Calculated properties

1. Eu5Ru2O12 (C2/m, monoclinic): DFT-r2SCAN mean phonon frequency (Eu) 137 cm-1, mean phonon frequency (Ru) 252 cm-1, mean phonon frequency (O) 398 cm-1
2. GeB4O7 (Pmn21, orthorhombic): DFT-r2SCAN mean phonon frequency (Ge) 161 cm-1, mean phonon frequency (B) 840 cm-1, mean phonon frequency (O) 603 cm-1
3. Hf3Nb2Ga3 (P63/mcm, hexagonal): DFT-r2SCAN mean phonon frequency (Hf) 115 cm-1, mean phonon frequency (Nb) 185 cm-1, mean phonon frequency (Ga) 185 cm-1
4. Hf3NiPd3As4 (Pm, monoclinic): DFT-r2SCAN mean phonon frequency (Hf) 116 cm-1, mean phonon frequency (Ni) 155 cm-1, mean phonon frequency (Pd) 126 cm-1, mean phonon frequency (As) 188 cm-1
5. RbZn(SO4)Cl (P21/c, monoclinic): DFT-r2SCAN mean phonon frequency (Rb) 71 cm-1, mean phonon frequency (Zn) 176 cm-1, mean phonon frequency (S) 681 cm-1, mean phonon frequency (Cl) 151 cm-1, mean phonon frequency (O) 504 cm-1
6. Sr4NF5 (Immm, orthorhombic): DFT-r2SCAN mean phonon frequency (Sr) 142 cm-1, mean phonon frequency (N) 351 cm-1, mean phonon frequency (F) 230 cm-1
7. Be2SeS (I-42d): DFT-r2SCAN mean phonon frequency (Be) 494 cm-1, mean phonon frequency (Se) 177 cm-1, mean phonon frequency (S) 291 cm-1
8. KLaSi(CN2)4 (P21212, orthorhombic): DFT-r2SCAN mean phonon frequency (K) 100 cm-1, mean phonon frequency (La) 131 cm-1, mean phonon frequency (Si) 533 cm-1, mean phonon frequency (C) 862 cm-1, mean phonon frequency (N) 587 cm-1
9. HfTi5N5 (C2/m): DFT-r2SCAN mean phonon frequency (Hf) 163 cm-1, mean phonon frequency (Ti) 261 cm-1, mean phonon frequency (N) 533 cm-1
10. MgHfWO6 (P42nm, tetragonal): DFT-r2SCAN mean phonon frequency (Mg) 306 cm-1, mean phonon frequency (Hf) 147 cm-1, mean phonon frequency (W) 191 cm-1, mean phonon frequency (O) 462 cm-1
11. Gd2SnI2 (P-3m1, trigonal): r²SCAN+rVV10 mean phonon frequency (Gd) 95 cm-1, mean phonon frequency (Sn) 121 cm-1, mean phonon frequency (I) 77 cm-1